Simulation summary

Ti2CuAg3 in P-6m2, +0.75% biaxial strain in the (11-20) plane; vdW-DF-cx; density of states within about 0.2 eV of the Fermi level: 0.761 states/eV per atom; energy relative to the unstrained cell: 1.511 meV/atom; mean in-plane stress, positive in tension: 1.801 GPa
Y5SeP4 in R-3m, No. 166; HSE06; density of states within about 0.2 eV of the Fermi level: 0.169 states/eV per atom
VTaP2 in Imm2, on the lattice of VMoP2; r²SCAN+D3(BJ)-ATM; density of states within about 0.2 eV of the Fermi level: 0.194 states/eV per atom; mean Fermi velocity: 2.860 10⁵ m/s; Drude plasma energy (mean over directions): 1.749 eV; resistivity times mean free path, ρλ (mean over directions): 73.33 10⁻¹⁶ Ω m²
VPtGa in P63/mmc; PBEsol (remark: not the ground state; doubtful); density of states within about 0.2 eV of the Fermi level: 1.051 states/eV per atom
TaTiSi2, (11-20) film, about 7 Å thick ({110} on the underlying cubic axes), with Ge for the outermost Si; PBEsol; density of states within about 0.2 eV of the Fermi level: 0.806 states/eV per atom; spin polarisation near the Fermi level: 7.40 %; largest spin moment on one atom: 0.163 μB
Lu2Zn2Al4SiGe in Amm2, No. 38, at the lattice parameters of La2Zn2Al4SiGe; PBEsol+SOC; density of states within about 0.2 eV of the Fermi level: 0.530 states/eV per atom
TaMo7 in Cmmm; PBEsol; density of states within about 0.2 eV of the Fermi level: 0.566 states/eV per atom; shear modulus (Hill average): 115.2 GPa; Young's modulus (Hill average): 302.8 GPa; Poisson's ratio (Hill average): 0.314; longitudinal speed of sound in a polycrystal: 6.119 km/s; transverse speed of sound in a polycrystal: 3.184 km/s
HfTi2N2 in Immm, No. 71, (1 0 0) face, 9.3 Å slab; LDA; density of states within about 0.2 eV of the Fermi level: 0.643 states/eV per atom
Nb2Ni in I4/mcm, No. 140; HSE12; density of states within about 0.2 eV of the Fermi level: 0.773 states/eV per atom; shear modulus (Hill average): 57.05 GPa; Young's modulus (Hill average): 157.2 GPa; elastic constant C11: 293.4 GPa; elastic constant C12: 212.2 GPa; elastic constant C13: 138.9 GPa
YIn4N5 in I-4m2; TM; density of states within about 0.2 eV of the Fermi level: 0.046 states/eV per atom
NiSiP2 in P-4m2, No. 115, (001) plane strained biaxially by +1%; GAM; density of states within about 0.2 eV of the Fermi level: 0.448 states/eV per atom; mean Fermi velocity: 4.613 10⁵ m/s; energy relative to the unstrained cell: 1.506 meV/atom; mean in-plane stress, positive in tension: 1.319 GPa
Mg5Hg3 in Cmmm, No. 65; r2SCAN; density of states within about 0.2 eV of the Fermi level: 0.305 states/eV per atom
ZrNb3C2P2 in P3m1, No. 156; r²SCAN+SOC; density of states within about 0.2 eV of the Fermi level: 0.245 states/eV per atom
NbSn2PtS8 in P2/m, No. 10, atomically thin sheet, 2L; rVV10 (remark: doubtful); density of states within about 0.2 eV of the Fermi level: 0.331 states/eV per atom
CaAgGe2, slab cut parallel to the (010) plane, around 8 Å in thickness, indices relative to the ordered structure's axes, outermost Ag exchanged for Cd; r2SCAN; density of states within about 0.2 eV of the Fermi level: 0.282 states/eV per atom
Ti2BiSb3 in Fmm2, No. 42, (001) plane strained biaxially by +0.5%; GAM; density of states within about 0.2 eV of the Fermi level: 0.470 states/eV per atom; energy relative to the unstrained cell: 0.107 meV/atom; mean in-plane stress, positive in tension: 0.847 GPa
Y5CuTe4 in I4/m, No. 87, (1 1 0) face, 20.1 Å slab; r²SCAN+SOC (remark: doubtful: the average over energy may be far from the value at the Fermi level itself, and can even change the other way); density of states within about 0.2 eV of the Fermi level: 0.395 states/eV per atom
Pt3Te2 in Cmcm, No. 63; BEEF-vdW; density of states within about 0.2 eV of the Fermi level: 0.597 states/eV per atom
PtAgCu6 in P4/mmm, No. 123; HSE06 (remark: doubtful); density of states within about 0.2 eV of the Fermi level: 0.189 states/eV per atom
Ti6In2N in P-3m1, No. 164, pressure: 1.5 GPa; r²SCAN+SOC; density of states within about 0.2 eV of the Fermi level: 1.065 states/eV per atom
Co4Zn in I4/m, No. 87, pressure: 12 GPa; LDA (VWN); density of states within about 0.2 eV of the Fermi level: 1.226 states/eV per atom; spin polarisation near the Fermi level: -64.73 %; largest spin moment on one atom: 1.441 μB
BaSrCaFeO5 in Imm2, No. 44; PBEsol+SOC; density of states within about 0.2 eV of the Fermi level: 0.412 states/eV per atom; largest spin moment on one atom: 2.307 μB; largest orbital moment on one atom, in size: 0.079 μB
CrPt6Sn in P4/mmm, No. 123; LDA; density of states within about 0.2 eV of the Fermi level: 1.064 states/eV per atom; spin polarisation near the Fermi level: 58.13 %; largest spin moment on one atom: 2.419 μB
ZnYSn2 in P4/mmm, No. 123, at the lattice parameters of MgYSn2; HSE06 (remark: doubtful: the k-mesh, or the interpolation on it, may be too coarse); density of states within about 0.2 eV of the Fermi level: 0.412 states/eV per atom; mean Fermi velocity: 7.427 10⁵ m/s
Co2Pt3 in C2/m, No. 12; r2SCAN; density of states within about 0.2 eV of the Fermi level: 0.793 states/eV per atom; spin polarisation near the Fermi level: -57.93 %; largest spin moment on one atom: 2.085 μB
Sn2GePb5 in Pm, No. 6, (001) plane strained biaxially by +3%; HSE03; density of states within about 0.2 eV of the Fermi level: 0.170 states/eV per atom; mean in-plane stress, positive in tension: 1.895 GPa
ScTa2Ga4 in I4/mmm, No. 139; LDA (VWN); density of states within about 0.2 eV of the Fermi level: 0.405 states/eV per atom
Y4SnGeSe2 in P2/m, No. 10; AM05; density of states within about 0.2 eV of the Fermi level: 0.271 states/eV per atom
B2 RuAl, (110) plane strained biaxially by -0.5%; LDA; density of states within about 0.2 eV of the Fermi level: 0.751 states/eV per atom; mean Fermi velocity: 5.840 10⁵ m/s; Drude plasma energy (mean over directions): 8.031 eV; resistivity times mean free path, ρλ (mean over directions): 5.456 10⁻¹⁶ Ω m²; energy relative to the unstrained cell: 0.954 meV/atom; mean in-plane stress, positive in tension: -2.290 GPa
TiV2Mo in Fm-3m, (110) surface, 4.3 Å film; r2SCAN; density of states within about 0.2 eV of the Fermi level: 1.529 states/eV per atom
VRuCoSi3 in R3m, No. 160, pressure: 6 GPa; LDA; density of states within about 0.2 eV of the Fermi level: 0.711 states/eV per atom
HfTaV2C4 in C2/m, +1.5% uniaxial strain along [100]; PBEsol (remark: doubtful: the average over energy may be far from the value at the Fermi level itself, and can even change the other way); density of states within about 0.2 eV of the Fermi level: 0.416 states/eV per atom